First-principles data

At the PBEsol level, Ge1 Sc2 Te4 in No. 166 shows a volume of the unit cell (hexagonal axes, 21 atoms) of 615.8 Å³. According to PBEsol, C5 N1 Ti3 V3 in No. 123 has a conventional cell volume (Z = 1) of 110.6 Å³. At the PBE+D3(BJ) level, Re1 Se4 W1 in No. 8 shows a unit-cell volume of 236.4 Å³ and a number of atoms in the cell of 12. According to SevenNet-l3i5 (machine-learned potential), Cu1 Pt8 in No. 139 has a unit-cell volume (18 atoms) of 276.4 Å³. At the SevenNet-0 (machine-learned potential) level, Hg2 La1 in No. 191 shows a conventional cell volume of 81.24 Å³ and a number of atoms in the cell of 3. According to PBEsol, Ni1 P6 Sr1 in No. 12 has a unit cell volume (Z = 2) of 302.7 Å³. At the r²SCAN+D3(BJ) level, C2 Cs1 Cu1 in No. 131 shows a unit cell volume of 220.4 Å³ and a number of atoms in the cell of 8. At the PBEsol level, Au1 Ga2 Pt1 in No. 26 shows a cell volume V of 131.6 Å³ and a number of atoms in the cell of 8. According to r²SCAN+rVV10, VSiAs in Pnma has a unit-cell volume (Z = 4) of 169.7 Å³. According to PBEsol, O3-NaCoO2 in R-3m has a cell volume (hexagonal axes) of 112.0 Å³ and a number of formula units Z of 3. According to r2SCAN, Li2CeN2 in P-3m1 has a volume of the unit cell of 59.95 Å³, a number of formula units Z of 1 and a volume per atom of 11.99 Å³. At the AM05 level, Ga3 Rh2 Y1 in No. 191 shows a cell volume V of 99.57 Å³ and a number of atoms in the cell of 6. At the PBE+D3(BJ) level, Ge1 N4 Sn1 Zn2 in No. 7 shows a cell volume V (16 atoms) of 202.0 Å³. According to HSE06+D3, C2H6O2S in No. 63 (remark: doubtful: two programs disagree under rVV10) has a volume of the unit cell of 403.3 Å³ and a number of atoms in the cell of 44. At the SevenNet-l3i5 (machine-learned potential) level, Ga5 In1 P3 Sb3 in No. 8 shows a unit cell volume (24 atoms) of 617.9 Å³ and a volume per atom of 25.75 Å³. According to r2SCAN, Hf4AuSiC2 in P-6m2 has a volume of the unit cell (Z = 1) of 127.4 Å³. At the r2SCAN level, Al1 Ga1 Ge2 Pt2 in No. 115 shows a volume of the unit cell of 105.1 Å³, a number of atoms in the cell of 6 and a volume per atom of 17.52 Å³. At the PBE+D3(BJ) level, Ge1 Pb3 Sn2 in No. 44 shows a unit cell volume of 441.2 Å³, a number of formula units Z of 2 and a volume per atom of 36.77 Å³. At the r2SCAN level, In2 Mg1 N4 Sr2 in No. 12 shows a cell volume (144 atoms) of 2343 Å³. At the HSE06 level, SrAgAs in P-6m2 shows a cell volume of 76.61 Å³ and a number of formula units Z of 1. According to PBE, Ba1 Cu1 H3 in No. 221 has a unit-cell volume (5 atoms) of 60.99 Å³. At the PBE level, B5 Nb1 Ta4 in No. 63 shows a conventional cell volume (40 atoms) of 455.2 Å³. At the HSE06 level, Pb4 Si3 Sn1 in No. 38 shows a unit cell volume (16 atoms) of 505.3 Å³. According to PBE+U, Cr1 Mg2 Nb2 O8 in No. 15 has a cell volume V (Z = 4) of 614.1 Å³.